{"compound": "PaAuZn", "space_group": "P63/mmc", "method": "DFT (r2SCAN)", "remark": "the magnetic order is undecided", "magnetic moment [μB/atom]": 0.43}
{"compound": "LaFe2Si2", "space_group": "No. 139", "method": "DFT (r2SCAN)", "magnetic moment [μB/atom]": 0.00}
{"compound": "V5Pt3N", "space_group": "No. 193", "method": "DFT (r2SCAN)", "magnetic moment [μB/atom]": 0.00}
{"compound": "Ca3Sn4Se7", "space_group": "No. 146", "method": "r²SCAN+rVV10", "magnetic moment [μB/atom]": 0.00}